With r²SCAN, we obtain for tetragonal YbEuLi2H6 [No. 123] a net magnetic moment of 7.0 μB/formula unit.
Calculations on rhombohedral ZnCo4Zr2Y [No. 166] with GGA-PBEsol (remark: another spin order may be lower) yield a total magnetic moment of 1.16 μB/formula unit.
With r²SCAN, we obtain for cubic Fe4Ni5S8 [No. 216] a magnetic moment of 0.92 μB per formula unit.
Calculations on cubic Zn3N2 with r²SCAN yield a magnetic moment of 0.00 μB/formula unit.
Calculations on orthorhombic Ag2ZrSe2O6F2 [No. 64] with HSE yield a total moment μ_tot of 0.00 μB per formula unit.
Calculations on tetragonal Al4NiCuRh6 [No. 139] with LDA (remark: another spin order may be lower) yield a total spin moment per formula unit of 1.61 μB.
Calculations on CeB6 [Pm-3m] with GGA-PBEsol (remark: other calculations of this phase find no net moment) yield a total spin moment of 0.55 μB per formula unit.
With r2SCAN+rVV10, we obtain for orthorhombic SiSe [No. 63] a total spin moment of 0.00 μB/formula unit.
With r2SCAN+rVV10, we obtain for Pb3O2(OH)2 [C2/c] a total spin moment of 0.00 μB/formula unit.
Calculations on MgRhBi [P21/c] with r2SCAN+rVV10 yield a net magnetic moment of 0.00 μB/formula unit.
Calculations on orthorhombic GaIrFe [No. 62] with r2SCAN+rVV10 yield a magnetic moment of 3.31 μB per formula unit.
With HISS, we obtain for tetragonal Ni12PdFe3 [No. 123] (remark: doubtful: the cell isn't fully relaxed) a magnetic moment per formula unit of 20.49 μB.